Simulation summary

According to r2SCAN+rVV10, C8H4O4Sn [C2, #5] has an effective hole mass for density of states calculations of 9.7 m_e, a 300 K effective density of valence-band states NV of 7.6e+20 cm^-3 and an energy separation between the two highest valence bands of 0.63 eV.